Compound, Symmetry, System, Theory, Remark, Surface energy per unit area [J m⁻²], experiment
Lu2MnSe4, Fd-3m, (310) surface, r2SCAN, -, 0.67, -
Ca2GaGeAs, P21/m, "(010) surface, 8.3 Å film", HSE06, doubtful: it includes the strain energy of another functional's geometry, 0.80, -
AlSbI6, C2/m, (110) surface, r²SCAN+rVV10, -, 0.11, -
CuV2O6 (copper metavanadate), "P21/c, no. 14", (001)-oriented surface, r2SCAN, -, 0.59, -
TaCuAl, "Amm2, no. 38", (211)-oriented surface, r2SCAN, -, 2.49, -
Ti6Ni7Al16, Fm-3m, "(111) surface, no spin", r2SCAN, -, 1.87, -
Bi2O2Te (bismuth oxytelluride), "I4/mmm, no. 139", "(101)-oriented surface, top layer Bi, then O", r2SCAN, -, 0.43, -
Na2SnO3 (sodium stannate), "C2/c, no. 15", "(001)-oriented surface, top layer half a layer of Na, then 3 O", r2SCAN, -, 1.09, -
WRh2, I41/amd, "(001) surface, 22.9 Å film", PET-MAD-S 1.6 (machine-learned potential), -, 3.59, -
Zr3NiCu2Al3, "P-62m, no. 189", "(10-10)-oriented surface, film thickness 11.2 Å", SevenNet-l3i5 (machine-learned potential), -, 1.71, -
LiAl2AsS2, I-4m2, (116) surface, r2SCAN, -, 0.66, -
CaPbTe2, "R-3m, no. 166", (10-17)-oriented surface, r2SCAN, -, 0.33, -
BaLa3, "R-3m, no. 166", "(10-10)-oriented surface, film thickness 10.8 Å", AM05, -, 0.83, -
SrPdGa3, Cmcm, (111) surface, r2SCAN, -, 1.03, -
Ca2LaTaO6, "P-1, no. 2", (1-12)-oriented surface, r2SCAN, -, 1.13, -
Mg2NiF6, "P42/mnm, no. 136", (210)-oriented surface, r2SCAN, may be polar, 0.91, -
CdSiSb2, I-42d, (114) surface, r²SCAN+rVV10, -, 0.69, -
LiGe2P3, "Cmc21, no. 36", (110)-oriented surface, r2SCAN, -, 0.61, -
Na2BeGeO4, "P21/c, no. 14", "(10-2)-oriented surface, top layer Na, then O", r2SCAN, -, 0.62, -
KBaSb, "F-43m, no. 216", "(110)-oriented surface, film thickness 14.4 Å", PBEsol, -, 0.36, -
Sc2Ga4O9, "P-3c1, no. 165", (11-22)-oriented surface, r2SCAN, -, 1.28, -
Co5Te8, "P-3m1, no. 164", (01-11)-oriented surface, r2SCAN, -, 0.49, -
Ru3Ir2Ni, P3m1, "(11-20) surface, 6.7 Å film", r2SCAN, -, 3.26, -
BaMn2Bi2, "P-3m1, no. 164", (20-21)-oriented surface, r²SCAN+rVV10, may be polar, 0.81, -
CaMnO3 (calcium manganite), "Pnma, no. 62", "(001)-oriented surface, top layer 2 O, then O", r²SCAN+U, -, 1.41, -
alpha-manganese telluride, -, (11-22)-oriented surface, r2SCAN, may be polar, 0.71, -
Pu, Fddd, "(010) surface, 6.9 Å film", HSE06, doubtful: it includes the strain energy of another functional's geometry, 1.89, -
BiScTeO6, "P-31c, no. 163", (11-24)-oriented surface, r2SCAN, -, 0.96, -
YSc2Ir3, "P4/mmm, no. 123", "(101)-oriented surface, film thickness 12.3 Å", PBEsol, -, 2.21, -
ordered Sr0.5Ca0.5O, "R-3m, no. 166", "(10-14)-oriented surface, top layer SrCaO2, then SrCaO2", r2SCAN, -, 0.67, -
SrCaInN, "Cmcm, no. 63", (001)-oriented surface, r2SCAN, -, 0.59, -
MgO, P63/mmc, (10-17) surface, r2SCAN, may be polar, 2.25, "MgO (Fm-3m): mean surface energy = 1 J/m² (298 K, in vacuum)"